{"compound": "Ag₅CsTe₃", "space_group": "P4₂/mnm, tetragonal", "system": "F_{Te}, 4f site at (0.4, 0.4, 0)", "method": "r2SCAN+rVV10 with HSE06 band edges", "remark": "further charges may be stable", "ε(+/−) − E_v [eV]": 0.48, "E_c − ε(+/−) [eV]": 0.04}
{"compound": "AuAg₂SbSe₄", "space_group": "I4̄, tetragonal", "method": "r2SCAN+rVV10", "Drude plasma frequency [eV]": 0.25, "rms electron group velocity at E_F [×10⁵ m/s]": 2.27}
{"compound": "Ga₃Au₄CuLa₂", "space_group": "P4̄m2, tetragonal", "method": "r2SCAN meta-GGA", "single-crystal elastic constant C11 [GPa]": 149, "single-crystal elastic constant C12 [GPa]": 58.3, "single-crystal elastic constant C13 [GPa]": 94.0, "single-crystal elastic constant C33 [GPa]": 134, "single-crystal elastic constant C44 [GPa]": 28.4, "single-crystal elastic constant C66 [GPa]": 9.5}
{"compound": "Bi₂Ca₂Ba₂S", "space_group": "I4/mmm, tetragonal", "method": "r2SCAN+rVV10", "convex hull distance ΔE_hull [meV/atom]": 0.0, "cohesive energy (E_coh) [eV atom⁻¹]": 4.00, "crystallographic density D_x [g/cm^3]": 5.31, "ΔE_f with SOC [eV atom⁻¹]": -1.548}